Within r2SCAN, Ge on Hf's site in amorphous La2Hf2O7 (mean over sites, Fermi level at the valence band's top, against Ge and hcp Hf) (remark: the same calculation in HSE06 failed its lab check; a learned potential made the glass) is found to have a formation energy (charge +1) of 5.61 eV, a formation energy (charge 0) of 5.75 eV, a formation energy (charge -1) of 9.20 eV and a formation energy (charge -2) of 11.22 eV.

The point defect Cl_O in a-WO3 (site-averaged, EF at the VBM, chemical potentials referenced to molecular Cl2 and O2) was studied in HSE06 (remark: this method failed its lab check; a learned potential made the glass), where its formation energy (charge +1) equals -0.94 eV and its formation energy (charge 0) equals 2.34 eV.

Within r2SCAN, the point defect Ag_i in a-SiO2 (averaged over sites, Fermi level at the valence band maximum, referenced to fcc Ag) (remark: the same calculation in HSE06 failed its lab check; a learned potential made the glass) is found to have a formation energy (charge +1) of -1.33 eV, a formation energy (charge 0) of 2.75 eV and a formation energy (charge -1) of 8.07 eV.

The point defect Ir_Ga in a-InGaZnO4 (site-averaged, EF at VBM, μ from fcc Ir and α-Ga) was studied in r2SCAN (remark: the same calculation in HSE06 failed its lab check; a learned potential made the glass), where its formation energy (charge +2) equals 2.61 eV, its formation energy (charge +1) equals 3.19 eV, its formation energy (charge 0) equals 4.55 eV, its formation energy (charge -1) equals 7.06 eV and its formation energy (charge -2) equals 9.35 eV.

The point defect S_O in a-La2Si2O7 (site average, Fermi energy at the valence band edge, μ from orthorhombic solid S8 and O2 molecules) was studied in r2SCAN (remark: the same calculation in HSE06 failed its lab check; a learned potential made the glass), where its formation energy (charge +2) equals 1.44 eV, its formation energy (charge +1) equals 2.98 eV, its formation energy (charge 0) equals 3.58 eV and its formation energy (charge -1) equals 8.25 eV.

Within r2SCAN, the point defect La_Hf in a-HfSiO4 (averaged over sites, EF = E_VBM, chemical potentials from dhcp La and hcp Hf) (remark: the same calculation in HSE06 failed its lab check; a learned potential made the glass) is found to have a formation energy (charge 0) of 2.47 eV and a formation energy (charge -1) of 3.23 eV.

Within HSE06, interstitial Cl in amorphous Si3N4 (mean over sites, Fermi level at the valence band's top, against Cl2 molecules) (remark: this method failed its lab check in oxides; a learned potential made the glass) is found to have a formation energy (charge +1) of 0.18 eV, a formation energy (charge 0) of 1.59 eV and a formation energy (charge -1) of 2.58 eV.

The point defect Zr_Al in a-Al2HfO5 (mean of the sampled sites, εF = ε_VBM, elemental reference states ω-Zr and fcc Al) was studied in r2SCAN (remark: the same calculation in HSE06 failed its lab check; a learned potential made the glass), where its formation energy (charge +1) equals -2.72 eV, its formation energy (charge 0) equals 1.11 eV and its formation energy (charge -1) equals 5.19 eV.

The point defect Si_Ti in a-SrTiO3 (site average at EF = Ev, reservoirs: elemental Si and ω-Ti metal) was studied in r2SCAN (remark: the same calculation in HSE06 failed its lab check; a learned potential made the glass), where its formation energy (charge +1) equals 0.65 eV, its formation energy (charge 0) equals 0.87 eV, its formation energy (charge -1) equals 4.24 eV and its formation energy (charge -2) equals 7.81 eV.

The point defect B_Ta in a-Ta2O5 (mean over sites, Fermi level at the valence band's top, against α-rhombohedral B and bcc Ta) was studied in r2SCAN (remark: the same calculation in HSE06 failed its lab check; a learned potential made the glass), where its formation energy (charge 0) equals 5.77 eV, its formation energy (charge -1) equals 7.22 eV and its formation energy (charge -2) equals 7.62 eV.

Within r2SCAN, the point defect Sc_Al in a-AlN (averaged over sites, EF − Ev = 0, μ(Sc) = E(hcp Sc) and μ(Al) = E(fcc Al) per atom) (remark: the same calculation in HSE06 failed its lab check in oxides; a learned potential made the glass) is found to have a formation energy (charge +1) of -0.09 eV, a formation energy (charge 0) of -0.10 eV and a formation energy (charge -1) of 2.70 eV.

Pd on Si's site in amorphous Si2N2O (mean over sites, Fermi level at the valence band's top, against fcc Pd and Si) was studied in r2SCAN (remark: the same calculation in HSE06 failed its lab check in oxides; a learned potential made the glass), where its formation energy (charge +1) equals 6.82 eV, its formation energy (charge 0) equals 6.75 eV, its formation energy (charge -1) equals 7.41 eV and its formation energy (charge -2) equals 9.02 eV.